Simulation summary

- BaAuF6 (P-1): r2SCAN elastic modulus c44 32.7 GPa, elastic modulus c55 25.9 GPa, elastic modulus c66 29.6 GPa, elastic modulus c14 11.6 GPa, elastic modulus c15 -1.4 GPa, elastic modulus c16 1.0 GPa